With r2SCAN+U+rVV10 shifted to the HSE06 gap, we obtain for F8 In2 Mn3 (space group C2/m, monoclinic) a direct-transition absorption onset at α = 1 × 10⁴ cm⁻¹ of 3.99 eV, a calculated optical absorption onset relative to E_g of 0.27 eV, a direct-transition absorption onset at α = 10 × 10⁴ cm⁻¹ of 4.13 eV, a direct absorption coefficient at 589 nm of 0.00 per μm and a maximum theoretical PV efficiency for a 0.5-micrometer-thick absorber (direct absorption only) of 0.0 %. With r2SCAN + SOC, we obtain for electrons in the conduction band of lanthanum gallium oxide (LaGaO3) (space group Imma, orthorhombic) a 900 K Seebeck coefficient when doped to 1e+18 carriers per cubic centimeter of -532 μV/K, a 900 K Seebeck coefficient when doped to 1e+19 carriers per cubic centimeter of -336 μV/K and a 900 K Seebeck coefficient when doped to 1e+20 carriers per cubic centimeter of -154 μV/K. Calculations on the (0001) surface of NaZr3Te6 (space group P-31m) with r²SCAN yield a work function of 3.1 eV. Calculations on Al2 Ge1 Zr1 (space group I4/mmm, tetragonal) with r²SCAN yield a minimum Al–Al interatomic distance of 2.75 Å and a Zr–Ge nearest-neighbor distance of 2.75 Å.